Calculated properties

formula  symmetry  theory  result
luzonite-type InGa<sub>3</sub>P<sub>4</sub>  -  r2SCAN  unit-cell volume 172.5 Å³; number of atoms in the cell 8
W4AlGe  I422  PET-OMAD-S (machine-learned potential)  volume of the conventional unit cell 180.1 Å³; number of atoms in the cell 12